Computed values

| crystal | space group | theory | remark | result |
|---|---|---|---|---|
| Ge1 La2 Mg1 O6 | No. 148 | HSE06 | - | unit cell volume (hexagonal axes, Z = 3) 350.4 Å³; volume per atom 11.68 Å³ |
| Ag6 In1 V1 | No. 123 | PBEsol | not the ground state | unit cell volume (8 atoms) 136.7 Å³; volume per atom 17.09 Å³ |
| Hf2 O8 Ti1 V1 | No. 21 | PET-OMat-S (machine-learned potential) | - | volume of the conventional unit cell 309.6 Å³; number of atoms in the cell 24; volume per atom 12.90 Å³ |
| B1 Ga1 In1 P3 | No. 8 | PBEsol | - | unit cell volume (12 atoms) 219.3 Å³; volume per atom 18.27 Å³ |